formula; symmetry; system; functional; remark; result
LiSrSbS3; P21/c; electrons; r²SCAN+SOC; -; "thermoelectric power (TEP) at 900 K with doping of 1e+18 per cubic centimetre -572 uV/K; thermoelectric power (TEP) at 900 K with doping of 1e+19 per cubic centimetre -375 uV/K; thermoelectric power (TEP) at 900 K with doping of 1e+20 per cubic centimetre -192 uV/K; thermoelectric power (TEP) at 900 K with doping of 1e+21 per cubic centimetre -69 uV/K"
Ba3SrMg4F16; Cm; electrons; HSE06+SOC; -; "thermoelectric power (TEP) at 900 K with doping of 1e+18 per cubic centimetre -557 uV/K; thermoelectric power (TEP) at 900 K with doping of 1e+19 per cubic centimetre -360 uV/K; thermoelectric power (TEP) at 900 K with doping of 1e+20 per cubic centimetre -175 uV/K"
WO₂F₂; Cmcm, orthorhombic; conduction-band electrons; HSE06+SOC; -; "thermoelectric power (TEP) at 900 K with doping of 1e+18 per cubic centimetre -685 uV/K; thermoelectric power (TEP) at 900 K with doping of 1e+19 per cubic centimetre -486 uV/K; thermoelectric power (TEP) at 900 K with doping of 1e+20 per cubic centimetre -289 uV/K; thermoelectric power (TEP) at 900 K with doping of 1e+21 per cubic centimetre -108 uV/K"
TaCl₄; C2/m, monoclinic; hole carriers; r²SCAN+SOC; "The undoped crystal's own electrons and holes change the coefficient by 10 μV/K or more up to 10¹⁹ per cm³ at 900 K, and the second set's often at heavier doping and lower temperature too. Those values, of which some even have their sign reversed, hang on the gap, and on giving electrons and holes the same relaxation time. r2SCAN usually makes a gap too narrow. HSE06 gives these bands a gap of 2.09 eV; The holes are so heavy that they may hop rather than move in bands, which the calculation assumes"; "thermoelectric power (TEP) at 900 K with doping of 1e+18 per cubic centimetre -659 uV/K; thermoelectric power (TEP) at 900 K with doping of 1e+19 per cubic centimetre 478 uV/K; thermoelectric power (TEP) at 900 K with doping of 1e+20 per cubic centimetre 379 uV/K; thermoelectric power (TEP) at 900 K with doping of 1e+21 per cubic centimetre 171 uV/K"
K₂GeAs₂; Ibam, orthorhombic; hole carriers; HSE06+SOC; -; "thermoelectric power (TEP) at 900 K with doping of 1e+18 per cubic centimetre 732 uV/K; thermoelectric power (TEP) at 900 K with doping of 1e+19 per cubic centimetre 535 uV/K; thermoelectric power (TEP) at 900 K with doping of 1e+20 per cubic centimetre 339 uV/K; thermoelectric power (TEP) at 900 K with doping of 1e+21 per cubic centimetre 156 uV/K"
pabstite (BaSnSi₃O₉); -; conduction-band electrons; r²SCAN+SOC; -; "thermoelectric power (TEP) at 900 K with doping of 1e+18 per cubic centimetre -553 uV/K; thermoelectric power (TEP) at 900 K with doping of 1e+19 per cubic centimetre -356 uV/K; thermoelectric power (TEP) at 900 K with doping of 1e+20 per cubic centimetre -172 uV/K"
Ba2Ti4O9F2; C2/m; electrons; r²SCAN+SOC; -; "thermoelectric power (TEP) at 900 K with doping of 1e+18 per cubic centimetre -760 uV/K; thermoelectric power (TEP) at 900 K with doping of 1e+19 per cubic centimetre -562 uV/K; thermoelectric power (TEP) at 900 K with doping of 1e+20 per cubic centimetre -363 uV/K; thermoelectric power (TEP) at 900 K with doping of 1e+21 per cubic centimetre -162 uV/K"
TbPdAs; Pnma; holes; DFT-HSE06; -; "thermoelectric power (TEP) at 900 K with doping of 1e+18 per cubic centimetre -12 uV/K; thermoelectric power (TEP) at 900 K with doping of 1e+19 per cubic centimetre -2 uV/K; thermoelectric power (TEP) at 900 K with doping of 1e+20 per cubic centimetre 60 uV/K"